| crystal | space group | functional | result |
|---|---|---|---|
| monoclinic In2S2Se | C2 | DFT (PBE) | volume of the unit cell (20 atoms) 481.1 Å³ |
| orthorhombic TaCoNi2Si5 | Imm2 | PET-OMat-S (machine-learned potential) | volume of the conventional unit cell (18 atoms) 250.1 Å³; volume per atom 13.89 Å³ |
| orthorhombic Y4GePTe2 | Cmmm | DFT (PBEsol) | unit cell volume 410.8 Å³; number of formula units Z 2 |
| orthorhombic AlBO3 (aluminum orthoborate) | Cmcm | DFT (r2SCAN) | unit-cell volume (Z = 4) 166.2 Å³ |
| beta-Si3N4 | P63/m | MACE-MPA-0 (machine-learned potential) | cell volume (14 atoms) 148.2 Å³ |
| monoclinic Ir4Si5 | P2_1/m | DFT (r2SCAN) | cell volume V (Z = 2) 260.8 Å³ |
| InBiSi2O7 | C2 | hybrid DFT (HSE06) | unit-cell volume 281.1 Å³; number of formula units Z 2; volume per atom 12.78 Å³ |
| triclinic Al15Ti8IrO40 | P1 | hybrid DFT (HSE06) | cell volume 655.4 Å³; number of atoms in the cell 64 |
| tetragonal MgTaRh2 | P4/mmm | DFT (PBEsol) | volume of the unit cell 61.39 Å³; number of atoms in the cell 4 |
| rhombohedral SrVF6 | R-3m | DFT (PBEsol) | unit cell volume (hexagonal axes) 302.2 Å³; number of atoms in the cell 24; volume per atom 12.59 Å³ |
| InGa3TeSe3 | P3m1 | r²SCAN+rVV10 | unit cell volume 217.7 Å³; number of formula units Z 1 |
| hexagonal TaNbN2 | P-6m2 | PET-MAD-S 1.6 (machine-learned potential) | unit cell volume 42.53 Å³; number of formula units Z 1 |
| monoclinic Lu2SnTe4 | C2/c | r²SCAN+rVV10 | unit cell volume 931.6 Å³; number of atoms in the cell 28 |
| tetragonal AlZr2Ti | P4/mmm | DFT (r2SCAN) | unit cell volume (4 atoms) 79.70 Å³ |
| AuSeBr | P-1 | PET-OMAD-S+D3(BJ) (machine-learned potential) | conventional cell volume (Z = 2) 148.9 Å³; volume per atom 24.82 Å³ |
| tetragonal Ba2Mo2PO5 | P4/mmm | DFT (r2SCAN) | conventional cell volume (Z = 1) 146.5 Å³ |